Computed values

Task: estimate the DFT (r2SCAN) result for tetragonal Ga$_2$Al$_2$Sn (P4/mbm).
Answer: energy above hull 157 meV/atom, cohesive energy 3.07 eV/atom, states at Fermi level 0.39 per eV per atom, unenhanced Sommerfeld coefficient 4.65 mJ/(mol K²), density 5.43 g/cm³ and formation energy with spin-orbit coupling 0.158 eV/atom